Simulation summary

Within PBEsol+DMFT at 600 K with a fixed double counting, paramagnetic, ZrFeBi (F-43m) (double counting: fixed, bands: pbesol, kelvin: 600) is found to have a DMFT gap in the paramagnetic phase of 0.0 eV, a DFT+DMFT mass enhancement factor of 2.43, a DMFT electronic specific heat coefficient per formula unit of 33.5 mJ/(mol K²), a maximum single-axis long-lived local moment of the paramagnetic phase from DMFT of 1.06 Bohr magnetons and a maximum DMFT instantaneous local moment √⟨m_z²⟩ of 1.89 Bohr magnetons.

NbCrSi (P-62m, #189) was studied in PBEsol+DMFT at 600 K with a fixed double counting, paramagnetic, where its DMFT gap in the paramagnetic phase equals 0.0 eV, its DFT+DMFT mass enhancement factor equals 2.10, its DMFT electronic specific heat coefficient per formula unit equals 15.3 mJ/(mol K²), its maximum DMFT instantaneous local moment √⟨m_z²⟩ equals 2.33 Bohr magnetons and its maximum single-axis long-lived local moment of the paramagnetic phase from DMFT equals 1.10 Bohr magnetons.

NiPd3Cu4 (Im-3m, #229) (double counting: fixed, bands: r2scan, kelvin: 600) was studied in r2SCAN+DMFT at 600 K with a fixed double counting, paramagnetic, where its DMFT gap in the paramagnetic phase equals 0.0 eV, its maximum single-axis long-lived local moment of the paramagnetic phase from DMFT equals 0.60 Bohr magnetons and its maximum DMFT instantaneous local moment √⟨m_z²⟩ equals 0.99 Bohr magnetons.

Within r2SCAN+DMFT at 600 K with a fixed double counting, paramagnetic, InV4Te8 (C2/m, #12) (double counting: fixed, bands: r2scan, kelvin: 600) is found to have a DMFT gap in the paramagnetic phase of 0.0 eV, a long-time local moment from DMFT of 1.91 Bohr magnetons and an equal-time local moment from DMFT of 2.469 Bohr magnetons.